{"compound": "tetragonal CoFe4V", "space_group": "P4/mmm, no. 123", "method": "the RPA on the volume (on r²SCAN's orbitals)", "RPA equilibrium volume [A^3/atom]": 11.98}
{"compound": "HfCuGe", "space_group": "I4/mmm", "method": "the RPA on the volume (on r²SCAN's orbitals)", "RPA equilibrium volume [A^3/atom]": 15.77}